MgTeO4 (space group P2/c), evaluated at temperature T = 600 K / r²SCAN / lattice thermal conductivity: 6.0 W/mK / phonon thermal conductivity of the isotopically pure crystal: 6.0 W/mK / phonon thermal conductivity κph in grains of size 100 nm: 4.5 W/mK / phonon thermal diffusivity Dph: 1.7 mm²/s / isochoric heat capacity per unit volume: 3.41 MJ/(m³ K) / heat-capacity-weighted anharmonic linewidth-to-frequency ratio in percent: 2.4
Ge5Si2C (space group Cmm2) / PET-OMat-S (machine-learned potential) / minimum optical phonon frequency ω_min at the Γ point (imaginary modes negative): 87.15 cm⁻¹
yttrium actinium sulfide Y2AcS4 (space group Cmcm) / r²SCAN / n(Y 4d) per atom summed over filled states: 1.9 / n(Ac 6d) per atom summed over filled states: 1.8 / n(Ac 5f) per atom summed over filled states: 0.4 / centroid of the occupied Ac 5f PDOS (EF = 0): -4.50 eV / n(S 3p) per atom summed over filled states: 4.7 / centroid of the occupied S 3p PDOS (EF = 0): -4.86 eV
Y2MgSe4 spinel, point defect Br_{Se} / r2SCAN+rVV10 with HSE06 band edges / E(0/1+) - E_VBM: 2.13 eV / E_CBM - E(0/1+): 0.04 eV
thallium promethium samarium selenide Tl2PmSmSe4 (space group P2/m) / r2SCAN+rVV10 shifted to the HSE06 gap (remark: 4f levels left out) / calculated onset energy in excess of the band gap Eg: 1.05 eV / energy at which direct absorption first reaches 10 per micrometre: 3.45 eV / α_direct at λ = 589 nm: 0.00 per μm / ideal solar cell efficiency for a 0.5 μm thick absorber with direct absorption only: 5.0 %
silver mercury iodide AgHg2I (space group R3m) / r2SCAN+rVV10 / effective mass of conduction electrons within the a–b plane: 0.50 mₑ / conduction-band effective mass along c: 2.4 mₑ
intermetallic NiIr5Zn6 (space group Cmmm) / r²SCAN / Ni 3d partial density of states at the Fermi level per eV per Ni atom: 0.58 / Ir 5d partial density of states at the Fermi level per eV per Ir atom: 0.87 / Zn 3d partial density of states at the Fermi level per eV per Zn atom: 0.030
copper gallium aluminum oxide Cu2GaAlO4 (space group Pnnm) / PBE0 / calculated direct gap Eg,dir: 3.860 eV
BaSr2MgSi2O8 (space group P-3m1) / r²SCAN / Si c-axis RMS displacement at 298 K: 0.058 Å / u_rms of Si perpendicular to c at 298 K: 0.064 Å / O c-axis RMS displacement at 298 K: 0.088 Å / u_rms of O perpendicular to c at 298 K: 0.102 Å
intermetallic Ta2CuAu (space group Pmm2) / r²SCAN / Ta 5d partial density of states at the Fermi level per eV per Ta atom: 0.68 / Cu 3d partial density of states at the Fermi level per eV per Cu atom: 0.096 / Au 5d partial density of states at the Fermi level per eV per Au atom: 0.089
skutterudite YRu4P12 / r²SCAN / σ_abs/V for a small spherical nanoparticle in water at λ = 400–700 nm: 5.7 μm²/μm³ / σ_abs/V for a small spherical nanoparticle in water at λ = 700–1350 nm: 1.6 μm²/μm³
stannite Cu2CdSnSe4 / r2SCAN with spin–orbit coupling (remark: The undoped crystal's own electrons and holes change the coefficient by 10 μV/K or more up to 10¹⁹ per cm³ at 300 K, up to 10²⁰ at 600 K and up to 10²⁰ at 900 K, and the second set's often at heavier doping and lower temperature too. Those values, of which some even have their sign reversed, hang on the gap, and on giving electrons and holes the same relaxation time. r2SCAN can close a real gap) / a-axis Seebeck coefficient αa (undoped, T = 300 K): -61 uV/K / a-axis Seebeck coefficient αa (undoped, T = 600 K): -46 uV/K / a-axis Seebeck coefficient αa (undoped, T = 900 K): -42 uV/K / thermopower S (undoped, c direction, 300 K): -70 uV/K / thermopower S (undoped, c direction, 600 K): -62 uV/K / thermopower S (undoped, c direction, 900 K): -59 uV/K
Sc5Ge2Bi2 (space group Cmce) / r²SCAN / σ_abs/V for a small spherical nanoparticle in water at λ = 400–700 nm: 13 μm²/μm³ / σ_abs/V for a small spherical nanoparticle in water at λ = 700–1350 nm: 5.0 μm²/μm³
intermetallic Zr4Ru3Rh (space group Pmmm) / r²SCAN / L* (CIELAB colour): 74 / a* coordinate in CIELAB color space: 3 / CIELAB yellow-blue coordinate b*: 1 / metric chroma C*ab: 3
FrK2Sc(PO4)2 (space group P-3m1) / HSE06 / calculated band-gap energy: 6.2 eV
barium copper gold phosphide BaCuAuP (space group P4/nmm) / r²SCAN / minimum Cu–P interatomic distance: 2.37 Å / distance between nearest gold atoms: 2.80 Å / minimum Ba–P interatomic distance: 3.21 Å
intermetallic SrCo2Ga2 (space group I4/mmm), (100)-oriented surface, 6.2 Å slab / HSE06 / D(E) averaged from about 0.2 eV below to about 0.2 eV above EF: 0.287 states/eV per atom / maximum site-projected spin moment: 1.960 μ_B
thallium magnesium bromide Tl5Mg3Br12 (space group P-62m) / r2SCAN+rVV10 / bare conduction-electron plasma energy Ep: 1.20 eV / lowest principal unscreened plasma frequency: 0.86 eV / energy of the lowest-lying plasmon: 0.71 eV / onset of interband transitions: 0.84 eV / transparency window width above the plasmon energy: 0.13 eV / total solar absorptance of an opaque surface: 87 %
La10Ga3Ge3 (space group P-62m) / r²SCAN / average QTAIM charge of La: 1.12 e / average QTAIM charge of Ga: -1.80 e / average QTAIM charge of Ge: -1.92 e
Ba2NCl (space group R-3m) / r2SCAN+rVV10 / shear elastic modulus: 21.2 GPa / E: 55.4 GPa / Poisson's coefficient ν: 0.30 / density: 4.93 g/cm³ / hydrostatic bulk modulus: 47.0 GPa / universal anisotropy index A^U: 0.98
CuAlGe2P4 (space group Pc) / r²SCAN / density: 3.84 g/cm³ / energy relative to the most stable decomposition products: 13 meV/atom / crystal binding energy relative to isolated atoms: 3.89 eV per atom
K3As(0001) [P6_3/mmc] on a SrS(100) [Fm-3m] substrate / r2SCAN+rVV10 / work of separation W_sep: 0.29 J/m2 / shortest film–substrate distance: 3.07 Å / interface dipole potential step ΔV: -0.60 eV
CaYRh2In4 (space group Amm2) / r²SCAN / plasma energy: 4.17 eV / rms Fermi velocity ⟨v_F²⟩^(1/2): 5.54 ×10⁵ m/s / bulk resistivity × electron mean free path: 16.4 ×10⁻¹⁶ Ω m² / minimum unscreened plasma frequency: 3.83 eV / maximum plasma energy ħω_p: 4.41 eV / figure of merit ρλ along the optimal transport axis: 14.2 ×10⁻¹⁶ Ω m²
Mo/GaAs(110) Schottky junction / r²SCAN / interfacial energy: 1.29 J/m2
Sr2Pt4InSb3 (space group P-4m2) / r²SCAN / ρ × λ (worst axis): 24.8 ×10⁻¹⁶ Ω m²
yttrium gallium tin oxide Y3Ga5SnO14 (space group P321) / r²SCAN / K/G: 4.19 / speed of longitudinal sound waves: 5.88 km s⁻¹ / transverse elastic wave velocity vt: 2.50 km s⁻¹ / mean sound velocity vm: 2.83 km s⁻¹ / Debye temperature (ΘD): 365 K / minimum lattice thermal conductivity: 1.1 W/mK
potassium cerium magnesium selenide K2CeMgSe4 (space group P2/m) / r2SCAN+rVV10 / E above hull: 22 meV/atom / crystal binding energy relative to isolated atoms: 4.00 eV per atom / density: 4.16 g/cm³
intermetallic FeCu2Ga4 (space group I4/mmm) / GGA-PBEsol / minimum optical phonon frequency ω_min at the Γ point (imaginary modes negative): 73.08 cm⁻¹
intermetallic Fe2Pd4Au3 (space group C2/m) / r²SCAN (remark: metallic, and in good metals electrons carry most of the heat) / K/G: 4.33 / speed of longitudinal sound waves: 4.03 km s⁻¹ / transverse elastic wave velocity vt: 1.69 km s⁻¹ / mean sound velocity vm: 1.91 km s⁻¹ / Debye temperature (ΘD): 229 K / minimum lattice thermal conductivity: 0.67 W/mK
GaSn4Te5 (space group Immm) / r2SCAN+rVV10 / reflectance (λ = 450 nm): 68 % / reflectance (λ = 550 nm): 73 % / reflectance (λ = 633 nm): 76 % / reflectance (λ = 650 nm): 76 %
intermetallic BaRhZn2 (space group R-3m) / r²SCAN / L* (CIELAB colour): 79 / a* coordinate in CIELAB color space: 3 / CIELAB yellow-blue coordinate b*: -3 / metric chroma C*ab: 4
sodium plutonium zirconium sulfide Na2PuZr2S6 (space group C2/m) / r²SCAN / minimum Zr–S interatomic distance: 2.59 Å / minimum Pu–S interatomic distance: 2.76 Å / minimum Na–S interatomic distance: 2.83 Å